With optB86b-vdW, we obtain for VCrNi8 (P4/m) a volume of the unit cell of 107.6 Å³ and a number of formula units Z of 1.

Calculations on intermetallic Ba2Ni3 (P-3m1, trigonal) with rMS-RPBEl yield a unit cell volume (5 atoms) of 141.9 Å³.

Calculations on Mg3WN4 (magnesium tungsten nitride) (C2/m, monoclinic) with MACE-MPA-0 (machine-learned potential) yield a conventional cell volume (32 atoms) of 409.3 Å³.

Calculations on epsilon-Cu3Sn (Pmmn) with DFT (r2SCAN) yield a volume of the unit cell of 112.5 Å³ and a number of atoms in the cell of 8.